r2SCAN meta-GGA predicts that GeSSe (P2₁/c) has a bulk modulus B_0 of 12 GPa.
r²SCAN+rVV10 gives Au₂Br₃Se (P1̄) a bulk modulus B_0 of 20 GPa.
r²SCAN+U predicts that Ca(VO)2(PO4)2·4H2O (P1) has a bulk modulus B_0 of 82 GPa.
MEAM (force field) gives TiC (P63/mmc) a bulk modulus B_0 of 240 GPa. Experiment gives TiC (cubic, Fm-3m) a bulk modulus of 242 GPa (polycrystal, 293 K).
r2SCAN meta-GGA predicts that ZnSn(BO3)2 (R-3) has a bulk modulus B_0 of 170 GPa.
r²SCAN+rVV10 gives C₁₂H₈Cl₂CoN₄S₂ (P1̄) a bulk modulus B_0 of 14 GPa.
r2SCAN meta-GGA predicts that Fe₃Te (P6₃/mmc) has a bulk modulus B_0 of 73 GPa.
r2SCAN meta-GGA gives NiGa3 (P-3m1) a bulk modulus B_0 of 93 GPa.